First-principles data

Crystal & Space group & Method & Remark & Result \\
\hline
KFeZr2O6 & Amm2 & PBEsol & not the ground state & conventional cell volume (Z = 2) 279.1 Å³; volume per atom 13.96 Å³ \\
GeSn$_{2}$C$_{2}$ & R3m, no. 160 & r2SCAN+rVV10 & - & unit cell volume (hexagonal axes) 509.4 Å³; number of atoms in the cell 30 \\
Zn$_{3}$CdSn$_{2}$O$_{8}$ (zinc cadmium tin oxide) & Pm, no. 6 & PBEsol & - & cell volume (14 atoms) 168.0 Å³ \\
tetragonal SiS2 & I-42d & PBEsol & - & unit cell volume 257.8 Å³; number of formula units Z 4 \\
SnGeSi & Imm2, no. 44 & PET-OMAD-S (machine-learned potential) & - & cell volume 303.7 Å³; number of formula units Z 4; volume per atom 25.31 Å³ \\
TaMoC$_{2}$ (tantalum molybdenum carbide) & P$\bar{6}$, no. 174 & PBEsol & - & cell volume V (Z = 3) 135.6 Å³; volume per atom 11.30 Å³ \\
intermetallic MgHfPtZn & F$\bar{4}$3m, no. 216 & HSE06 & - & cell volume 272.0 Å³; number of atoms in the cell 16 \\
RbSbCl$_{6}$ & C2/c, no. 15 & r2SCAN & - & cell volume 930.6 Å³; number of formula units Z 4 \\
Ga4Te2SeS & Cm & rVV10 & - & unit cell volume (16 atoms) 445.7 Å³ \\
BaCoRhGe2 & I-4m2 & SevenNet-l3i5 (machine-learned potential) & - & unit cell volume (Z = 2) 211.0 Å³; volume per atom 21.10 Å³ \\
ScNi4P2 & P42/mnm & r2SCAN & - & cell volume V 168.3 Å³; number of atoms in the cell 14 \\
WC-type ZrSe & - & r2SCAN & - & unit cell volume (2 atoms) 40.24 Å³ \\
CuGaTe2 & I41/amd & PBE & - & cell volume V (16 atoms) 379.9 Å³; volume per atom 23.75 Å³ \\
HfSi$_{2}$O$_{6}$ & C222, no. 21 & PBE & - & conventional cell volume (Z = 2) 308.9 Å³ \\
L12 TiZn$_{3}$ & Pm$\bar{3}$m, no. 221 & PBEsol & - & cell volume 57.35 Å³; number of formula units Z 1 \\
C$_{5}$H$_{3}$AgBrNO$_{3}$S & C2/c, no. 15 & r2SCAN+rVV10 & - & unit cell volume 1459 Å³; number of formula units Z 8 \\